Computed values

Task: estimate the DFT (PBE) result for tantalum metal (space group No. 229).
Answer: cell volume (2 atoms) 36.64 Å³

Q: What does DFT (r2SCAN) give for copper magnesium indium sulfide (Cu$_2$MgInS$_4$) (space group No. 121)?
A: The cell volume (16 atoms) is 329.9 Å³ and the volume per atom is 20.62 Å³.

Q: What does HSEsol give for Rb$_3$K$_3$Se$_4$Cl$_2$ (space group No. 189)?
A: The cell volume is 427.3 Å³ and the number of formula units Z is 1.

Task: estimate the DFT (r2SCAN) result for calcium scandium silicide (CaSc$_2$Si$_2$) (space group No. 65).
Answer: cell volume 225.7 Å³ and number of atoms in the cell 10

Task: estimate the r²SCAN+U result for Li4CoSiO6 (space group C2).
Answer: cell volume 186.0 Å³ and number of atoms in the cell 24

Task: estimate the PET-OMat-S+D3(BJ) (machine-learned potential) result for rorisite (CaFCl) (space group No. 129).
Answer: cell volume (6 atoms) 102.0 Å³

Q: What does DFT (r2SCAN) give for sodium yttrium sulfide (space group No. 166)?
A: The cell volume (hexagonal axes) is 271.0 Å³ and the number of atoms in the cell is 12.

Task: estimate the DFT (PBE) result for potassium iridium arsenide (K$_2$IrAs$_2$) (space group No. 38).
Answer: cell volume 561.0 Å³ and number of formula units Z 4

Q: What does hybrid DFT (HSE06) give for Mg2HgSSe2 (space group Cmc21)?
A: The cell volume is 625.6 Å³ and the number of formula units Z is 4.

Q: What does DFT (PBEsol) give for lanthanum silver selenide (La$_4$AgSe$_7$) (space group No. 12)?
A: The cell volume is 655.2 Å³, the number of formula units Z is 2 and the volume per atom is 27.30 Å³.

Q: What does HSE06+D3 give for xenon (space group No. 229)?
A: The cell volume (2 atoms) is 146.2 Å³.

Task: estimate the SOGGA11 result for Pd2AgHg (space group P4/mmm).
Answer: cell volume (4 atoms) 69.69 Å³